Simulation summary

DFT-r2SCAN predicts that Ag2InAlO4 (space group P-3m1) has an optical dielectric constant of 5.22, a lattice contribution to the permittivity ε_latt of 4.60, an index of refraction (n) of 2.28, a birefringence of 0.069, a reflectivity below the band gap of 0.153 and a high-frequency polarizability α_∞ of 14.3 Å³ per formula unit.
DFT-r2SCAN predicts that BaSrAu2P2 (space group P-3m1) has a lightness (L*) of 70, a CIELAB a* of 0.00, a CIE 1976 b* coordinate of -1 and a metric chroma C*_ab of 1.
DFT-r2SCAN predicts that HoAuGe (space group P6_3mc) has a D(E_F) with spin-orbit interaction of 0.11 per eV per atom.
DFT-r2SCAN predicts that ScTiRh (space group P4/nmm) has a d ln M/d ln V of 0.06 and a bulk modulus B of 122 GPa.
DFT-HSE06 predicts that AcInTe2 (space group R-3m) has a theoretical direct band gap of 1.64 eV, a theoretical band gap with SOC of 0.95 eV and a theoretical minimum direct band gap with spin-orbit coupling of 1.55 eV.
r2SCAN with HSE06 band edges gives interstitial Fe in β-Ga2O3 (space group C2/m) (remark: further charges may be stable) a zero-phonon transition energy for electron capture by the q = +3 defect of 2.14 eV, a reorganisation energy λ for electron capture by a centre of charge +3 of 1.06 eV, a mean phonon energy E_ph for capture of an electron by the +3 charge state of 63 meV, a S (Huang–Rhys, lower bound) for e⁻ capture at q = +3 of 16.8 and a classical barrier for nonradiative electron capture in the +3 charge state of 0.28 eV.
r2SCAN+SOC predicts that holes in Ba3Y2WO9 (space group P-3m1) has a (S²σ/τ)_max at T = 300 K of 20 ×10¹⁰ W/(m K² s), a (S²σ/τ)_max at T = 600 K of 40 ×10¹⁰ W/(m K² s) and a (S²σ/τ)_max at T = 900 K of 49 ×10¹⁰ W/(m K² s).
DFT-HSE06 predicts that V2Te3 (space group R-3c) has a largest on-site spin moment of 2.298 μ_B.
r2SCAN and HSE06 predicts that NaCu(SO4)F (space group C2/c) has a strongest IR peak position of 1106 cm^-1, a highest infrared intensity among the vibrational modes of 958 km/mol, a ΣI_IR of 3861 km/mol and a max. polar LO freq. of 1227 cm^-1.
DFT-PBEsol gives Cs2Li2ZrSe4 (space group C222) a Debye temperature derived from elastic moduli of 170.7 K.
DFT-r2SCAN predicts that LaRhZn2 (space group Pmmn) has a NN Zn–Zn separation of 2.54 Å, a shortest Rh–Zn bond length of 2.59 Å and a shortest La–Rh bond length of 2.86 Å.
r2SCAN with HSE06 band edges predicts that interstitial H (H_i) in CsNO2 (space group P3_121) (in equilibrium with the phases into which the crystal would decompose) has a defect formation energy at the valence band maximum (q = +1) of 0.06 eV, a defect formation energy at the valence band maximum (q = 0) of 2.16 eV and a defect formation energy at the valence band maximum (q = -1) of 5.84 eV.
DFT-r2SCAN predicts that TlZrF5 (space group P2_1/c) has an occupation n_6s per Tl atom of 1.9, a centroid of the occupied Tl 6s PDOS (E_VBM = 0) of -1.49 eV, an occupation n_6p per Tl atom of 0.4, a centroid of the occupied Tl 6p PDOS (E_VBM = 0) of -2.88 eV, an occupation n_4d per Zr atom of 1.5 and a centroid of the occupied Zr 4d PDOS (E_VBM = 0) of -4.07 eV.
WC predicts that SrOsF6 (space group R-3) has a theoretical electronic band gap of 0.00 eV.
r2SCAN+rVV10 gives Na2MnTe2 (space group Ibam) (at 300 K) a phonon frequency below which 50% of the heat is carried for a grain size of 100 nm of 34 cm^-1 and a phonon frequency below which 90% of the heat is carried for a grain size of 100 nm of 73 cm^-1.
r2SCAN+rVV10 with HSE06 band edges gives Pnma BeAl2O4(100) on Cmc21 SrBi2Ta2O9(110) a ΔE_v (BeAl2O4 relative to SrBi2Ta2O9) of 0.231 eV and a ΔE_c (BeAl2O4 relative to SrBi2Ta2O9) of 4.90 eV.
r2SCAN+SOC gives conduction-band electrons in tetragonal CsSrCl3 a (S²σ/τ)_max at T = 300 K of 2.9 ×10¹⁰ W/(m K² s), a (S²σ/τ)_max at T = 600 K of 12 ×10¹⁰ W/(m K² s) and a (S²σ/τ)_max at T = 900 K of 25 ×10¹⁰ W/(m K² s).
r2SCAN+rVV10 predicts that L12 CuAu3(100)/tetragonal ZrO2(001) has a minimum distance across the interface d_min of 1.98 Å and an interfacial dipole of 0.40 eV.
DFT-r2SCAN gives Mn2CoIr (space group I-4m2) an avg. Bader vol. (Mn) of 10.7 Å³, an avg. Bader vol. (Co) of 11.6 Å³ and an avg. Bader vol. (Ir) of 19.4 Å³.
DFT-r2SCAN gives BiPdF6 (space group Fm-3m) a Curie point temperature of 348 K, a T_ord (mean field) of 404 K and a Θ_CW of 404 K.
SCAN predicts that pyrophanite (MnTiO3) (space group R-3) has an a-axis lattice constant of 5.106 Å and a lattice parameter c of 14.181 Å. In experiments on MnTiO3 (R-3), a = 5.155, c = 14.18 Å (pyrophanite, ilmenite type, 298 K, X-ray diffraction).
DFT-r2SCAN gives Rb2ScPuO6 (space group Fm-3m) a distance to the convex hull of 30 meV per atom, a crystal binding energy relative to isolated atoms of 5.24 eV/atom, a mass density of 6.39 g cm⁻³ and an energy of formation including the spin-orbit interaction of -2.721 eV/atom.
DFT-r2SCAN predicts that FeIr5Al6 (space group Cmmm) has a ΔH_f of -0.93 eV/atom.
DFT (LDA) gives Hf2GeN4 (space group I-42d) (+1.2% uniaxial strain along [001]) a theoretical direct band gap of 1.482 eV.
DFT-r2SCAN gives La2IrPd3Sn4 (space group P-4m2) an interband imaginary permittivity ε″ at 3 eV of 8.7 and an interband imaginary permittivity ε″ at 5 eV of 7.9.
r2SCAN+U predicts that Rb2CaEuBi2 (space group P-4m2) has a T_ord (mean field) of 33 K.
r2SCAN with hybrid band edges predicts that a-In0.7Lu0.3O0.91N0.39 deposited on GaN (remark: a learned potential made the glass) has a valence band offset (VBO, barrier for holes from GaN into In0.7Lu0.3O0.91N0.39) of 0.148 eV.
DFT-r2SCAN predicts that NiAuSn4 (space group P21/c) has a lightness (L*) of 87, a CIELAB a* of 0.00, a CIE 1976 b* coordinate of 1 and a metric chroma C*_ab of 1.
DFT-HSE06 predicts that CaNiO3 (space group R-3c) has a maximum absolute local magnetic moment on Ni (atomic-sphere integration) of 0.77 μ_B and a maximum absolute local magnetic moment on O (atomic-sphere integration) of 0.25 μ_B.
r2SCAN+rVV10 predicts that BaSnP (space group P4/nmm) has a width of the hyperbolic frequency range of 0.57 eV and an avg. Im ε_inter for λ from 800 to 2500 nm of 4.8.
DFT-r2SCAN predicts that Sr3AlWN5 (space group P2_1/c) has a total magnetic moment per atom of 0.00 Bohr magnetons per atom.
DFT-r2SCAN gives glassy zirconium-phosphorus (77 at.% Zr and 23 at.% P) (remark: a learned potential made the glass) a ρ of 6.235 g cm⁻³, a mean coordination number of 11.853, a mean bond distance of 3.087 Å and an E_form of -0.659 eV/atom.